Calculated properties

Within HSE06 with spin–orbit coupling, free carriers (electrons) in CdCu<sub>2</sub>S<sub>2</sub>SnTe<sub>2</sub> in Fmm2 is found to have a thermopower S with 1e+18 carriers/cm³ at 300 K of -266 μV/K, a thermopower S with 1e+19 carriers/cm³ at 300 K of -130 μV/K and a thermopower S with 1e+20 carriers/cm³ at 300 K of -48 μV/K.
Within r2SCAN with spin–orbit coupling, free carriers (electrons) in tetragonal calcium titanium trioxide in I4/mcm is found to have a thermopower S with 1e+18 carriers/cm³ at 300 K of -666 μV/K, a thermopower S with 1e+19 carriers/cm³ at 300 K of -468 μV/K, a thermopower S with 1e+20 carriers/cm³ at 300 K of -270 μV/K and a thermopower S with 1e+21 carriers/cm³ at 300 K of -87 μV/K.
Within HSE06 with spin–orbit coupling, electrons in Ca2AuN in Cmcm is found to have a thermopower S with 1e+21 carriers/cm³ at 300 K of -23 μV/K.
Within r2SCAN with spin–orbit coupling, hole-type charge carriers in Cd<sub>4</sub>MgTe<sub>5</sub> in R3m is found to have a thermopower S with 1e+18 carriers/cm³ at 300 K of 431 μV/K, a thermopower S with 1e+19 carriers/cm³ at 300 K of 242 μV/K and a thermopower S with 1e+20 carriers/cm³ at 300 K of 93 μV/K.